{"formula": "Cu4Zr2YSi4", "sg": "Immm", "xc": "r²SCAN", "mean Bader basin volume (Y) [Å³]": 14.7, "mean Bader basin volume (Zr) [Å³]": 14.0, "mean Bader basin volume (Cu) [Å³]": 13.7, "mean Bader basin volume (Si) [Å³]": 18.2}
{"formula": "GaBaSi", "sg": "P63/mmc", "xc": "r²SCAN", "mean Bader basin volume (Ba) [Å³]": 28.8, "mean Bader basin volume (Ga) [Å³]": 23.8, "mean Bader basin volume (Si) [Å³]": 27.5}
{"formula": "Ga6Mg22Sr", "sg": "Fm-3m", "xc": "r²SCAN", "mean Bader basin volume (Sr) [Å³]": 20.6, "mean Bader basin volume (Mg) [Å³]": 13.6, "mean Bader basin volume (Ga) [Å³]": 52.8}
{"formula": "ScYAs", "sg": "I4/mmm", "xc": "r²SCAN", "mean Bader basin volume (Y) [Å³]": 18.2, "mean Bader basin volume (Sc) [Å³]": 14.9, "mean Bader basin volume (As) [Å³]": 33.0}
{"formula": "Ga5Ru2Sr", "sg": "Immm", "xc": "r²SCAN", "mean Bader basin volume (Sr) [Å³]": 19.1, "mean Bader basin volume (Ru) [Å³]": 21.3, "mean Bader basin volume (Ga) [Å³]": 17.4}
{"formula": "Y4GaSbS9", "sg": "Aea2", "xc": "r²SCAN", "mean Bader basin volume (Y) [Å³]": 14.6, "mean Bader basin volume (Ga) [Å³]": 12.0, "mean Bader basin volume (Sb) [Å³]": 21.8, "mean Bader basin volume (S) [Å³]": 26.6}
{"formula": "Ce2Rh3Bi5", "sg": "Cmc21", "xc": "r²SCAN", "mean Bader basin volume (Ce) [Å³]": 22.1, "mean Bader basin volume (Rh) [Å³]": 21.8, "mean Bader basin volume (Bi) [Å³]": 26.9}
{"formula": "Ca5Sr4Ba4", "sg": "I4/m", "xc": "r²SCAN", "mean Bader basin volume (Ba) [Å³]": 50.3, "mean Bader basin volume (Sr) [Å³]": 50.4, "mean Bader basin volume (Ca) [Å³]": 57.4}
{"formula": "Ga2Pd4YCa", "sg": "P-6m2", "xc": "r²SCAN", "mean Bader basin volume (Ca) [Å³]": 13.6, "mean Bader basin volume (Y) [Å³]": 15.0, "mean Bader basin volume (Pd) [Å³]": 22.2, "mean Bader basin volume (Ga) [Å³]": 17.0}
{"formula": "GaAuLa2", "sg": "P4/mmm", "xc": "r²SCAN", "mean Bader basin volume (La) [Å³]": 23.8, "mean Bader basin volume (Au) [Å³]": 30.7, "mean Bader basin volume (Ga) [Å³]": 29.2}
{"formula": "NiNb2Ge2", "sg": "C2/m", "xc": "r²SCAN", "mean Bader basin volume (Nb) [Å³]": 15.1, "mean Bader basin volume (Ni) [Å³]": 12.6, "mean Bader basin volume (Ge) [Å³]": 16.4}
{"formula": "C2H6MnO6P2", "sg": "P-1", "xc": "r2SCAN+rVV10", "mean Bader basin volume (Mn) [Å³]": 10.3, "mean Bader basin volume (H) [Å³]": 4.5, "mean Bader basin volume (C) [Å³]": 10.3, "mean Bader basin volume (P) [Å³]": 3.4, "mean Bader basin volume (O) [Å³]": 15.8}
{"formula": "BiICl2", "sg": "C2/m", "xc": "r2SCAN+rVV10", "mean Bader basin volume (Bi) [Å³]": 21.8, "mean Bader basin volume (I) [Å³]": 49.7, "mean Bader basin volume (Cl) [Å³]": 33.7}
{"formula": "Ni4Cu3LaO12", "sg": "Im-3", "xc": "r2SCAN+U", "mean Bader basin volume (La) [Å³]": 15.3, "mean Bader basin volume (Cu) [Å³]": 8.7, "mean Bader basin volume (Ni) [Å³]": 7.3, "mean Bader basin volume (O) [Å³]": 10.0}
{"formula": "Cu3Rh", "sg": "Pm-3m", "xc": "r²SCAN", "mean Bader basin volume (Rh) [Å³]": 15.5, "mean Bader basin volume (Cu) [Å³]": 11.0}
{"formula": "Zn6Au2Ag", "sg": "C2/m", "xc": "r²SCAN", "mean Bader basin volume (Ag) [Å³]": 19.5, "mean Bader basin volume (Au) [Å³]": 21.9, "mean Bader basin volume (Zn) [Å³]": 14.2}